Simulation summary

Crystal	Symmetry	System	Method	Result
GeWO<sub>4</sub>	Cc, No. 9	-	r2SCAN+D4 with independent particles and r2SCAN+D4's gap	ion-clamped dielectric constant within the independent-particle approximation (IPA) 6.54; polarization-dependent absorption edge shift 0.29 eV
Sr<sub>3</sub>AsP	R-3, No. 148	gap: own, wavelength: 589, thickness: 500	r2SCAN with independent particles and optB88-vdW's gap	ion-clamped dielectric constant within the independent-particle approximation (IPA) 7.65
K<sub>2</sub>SrZn<sub>2</sub>O<sub>4</sub>	C2/m, No. 12	-	r2SCAN with independent particles and HSE06's gap	ion-clamped dielectric constant within the independent-particle approximation (IPA) 3.08; constringence 25.2; polarization-dependent absorption edge shift 0.36 eV; abs. coeff. (589 nm) 0.00 per μm
tritin tetraoxide	Aea2, No. 41	-	r2SCAN with independent particles and HSE06's gap	ion-clamped dielectric constant within the independent-particle approximation (IPA) 5.09; polarization-dependent absorption edge shift 0.22 eV; maximum theoretical power conversion efficiency (PCE) of a solar absorber layer 500 nm thick 3.8 %; abs. coeff. (589 nm) 0.00 per μm